Calculated properties

formula & space group & functional & remark & result \\
\hline
Ti2Ta2Ni2C & I-4m2 & r²SCAN & - & conventional cell volume (56 atoms) 757.1 Å³; volume per atom 13.52 Å³ \\
Cd5OTe4 & I-4m2 & r²SCAN & - & unit cell volume 603.2 Å³; number of formula units Z 2 \\
Pt$_{3}$Ge$_{2}$ & C2/m, monoclinic & GGA-PBEsol & - & cell volume 166.1 Å³; number of formula units Z 2 \\
V$_{5}$TiC$_{4}$ & C2/m, monoclinic & r²SCAN & - & conventional cell volume 210.0 Å³; number of formula units Z 2 \\
post-perovskite MgGeO3 & Cmcm & PET-OMat-S (machine-learned potential) & - & conventional cell volume (20 atoms) 189.9 Å³; volume per atom 9.497 Å³ \\
In$_{2}$Se$_{2}$S & Cm, monoclinic & MACE-MPA-0+D3(BJ) (machine-learned potential) & - & unit cell volume 517.9 Å³; number of formula units Z 4 \\
CoTa$_{2}$ & I4/mcm, tetragonal & r²SCAN & - & cell volume 183.9 Å³; number of formula units Z 4 \\
YNiSb & F-43m & r²SCAN & - & cell volume V (12 atoms) 253.7 Å³ \\
AgCaAs & P-62m, hexagonal & PET-MAD-S 1.6 (machine-learned potential) & - & volume of the conventional unit cell 191.9 Å³; number of atoms in the cell 9; volume per atom 21.32 Å³ \\
CaGeO$_{3}$ & C2/c, monoclinic & r²SCAN & - & unit cell volume (Z = 8) 536.0 Å³ \\
WP2 & C2/m & DFT-LDA & - & unit cell volume (12 atoms) 171.6 Å³ \\
Mo$_{2}$Co$_{4}$NbTa & P-4m2, tetragonal & GGA-PBEsol & - & unit cell volume 104.7 Å³; number of formula units Z 1; volume per atom 13.09 Å³ \\
ordered Ta$_{0.8}$Nb$_{0.2}$N & P-6m2, hexagonal & HSE & - & volume of the unit cell 106.7 Å³; number of atoms in the cell 10; volume per atom 10.67 Å³ \\
Ba2PbSnO6 & Fm-3m & WC & - & volume of the conventional unit cell (40 atoms) 610.4 Å³ \\
SnPtCa & P4/nmm, tetragonal & HSE & - & unit cell volume (6 atoms) 147.3 Å³ \\
minrecordite (ZnCaC$_{2}$O$_{6}$) & - & PET-OMat-S (machine-learned potential) & - & cell volume V (hexagonal axes) 335.0 Å³; number of formula units Z 3 \\
D022 Ni$_{3}$Mo & - & r²SCAN & - & cell volume (8 atoms) 92.48 Å³ \\
LuSiNO$_{2}$ & Imma, orthorhombic & MACE-MPA-0 (machine-learned potential) & - & cell volume 190.6 Å³; number of atoms in the cell 20 \\
FeNiOF$_{3}$ & C2/m, monoclinic & r²SCAN & - & conventional cell volume (Z = 4) 264.5 Å³ \\
HfNbCrN3 & C2/m & HISS & not the ground state & unit cell volume (24 atoms) 256.7 Å³ \\
Ga$_{4}$PAsSb$_{2}$ & Cm, monoclinic & PET-OMAD-S (machine-learned potential) & - & cell volume 394.5 Å³; number of formula units Z 2; volume per atom 24.66 Å³ \\
Co & Fm-3m & MEAM (force field) & - & cell volume V (4 atoms) 44.23 Å³ \\
Ru$_{3}$Ti$_{2}$Sb$_{2}$ & R3m, rhombohedral & PET-MAD-S 1.6 (machine-learned potential) & - & unit cell volume (hexagonal axes, Z = 3) 351.7 Å³ \\
GaCsO$_{2}$ & Cmce, orthorhombic & r²SCAN & - & unit cell volume (32 atoms) 616.3 Å³ \\